Task: estimate the HSE06 result for Ir2CoAl3 [#164] (remark: doubtful: it includes the strain energy of another functional's geometry).
Answer: enthalpy of formation -0.93 eV per atom

Task: estimate the HSE06 result for SrMn(SeO4)2 [#148].
Answer: size of the largest magnetic moment inside any manganese atomic sphere 4.31 μB

Q: What does r2SCAN give for CaW4O12 [#229]?
A: The density is 7.16 g/cc, the atomization energy per atom is 6.48 eV per atom and the total DOS at the Fermi energy is 0.16 per eV per atom.

Q: What does r2SCAN give for SrLa2O4 [Fd-3m] (remark: without LO-TO splitting)?
A: The highest Γ-point phonon frequency is 487 1/cm.

Task: estimate the PBEsol result for NaIn3Sb2Te2 [#115].
Answer: G_VRH 7.42 GPa, VRH Young's modulus 20.58 GPa, stiffness matrix element C11 55.65 GPa, stiffness matrix element C12 13.91 GPa, stiffness matrix element C13 23.18 GPa and stiffness matrix element C33 42.39 GPa

Q: What does r2SCAN give for Ca6AgGa2 [#136]?
A: The real part of the dielectric function at 633 nm is -11 and the imaginary part of the dielectric function at 633 nm is 13.

Q: What does r2SCAN give for Ag3AsO4 [R3c]?
A: The distance between the nearest arsenic and oxygen atoms is 1.69 angstrom and the distance between the nearest silver and oxygen atoms is 2.27 angstrom.

Task: estimate the HSEsol result for a Sb_S center (site 3 of 4) in ordered PtSSe0.75Te0.25 [#6] (substitution level 1/8).
Answer: density of electronic states g(E) within roughly 0.4 eV on either side of the Fermi level 0.150 states/eV per atom

Task: estimate the HISS result for C2N2S2Se [#62].
Answer: calculated electronic band gap 3.73 eV

Q: What does r2SCAN give for RhPtAl2 [#139]?
A: The incompressibility is 212 GPa.

Q: What does r²SCAN+SOC give for AgCuHgSnS4 [#82] (remark: The undoped crystal's own electrons and holes change the coefficient by 10 μV/K or more up to 10¹⁹ per cm³ at 300 K, up to 10²⁰ at 600 K and up to 10²⁰ at 900 K, and the second set's often at heavier doping and lower temperature too. Those values, of which some even have their sign reversed, hang on the gap, and on giving electrons and holes the same relaxation time. r2SCAN usually makes a gap too narrow. HSE06 gives these bands a gap of 0.72 eV)?
A: The 300 K thermoelectric power (TEP) without doping is -73 uV/K, the 600 K thermoelectric power (TEP) without doping is -60 uV/K and the 900 K thermoelectric power (TEP) without doping is -53 uV/K.

Q: What does r²SCAN+rVV10 give for Ca4SbNTe [#63]?
A: The cell volume per atom is 25.7 Å^3/atom.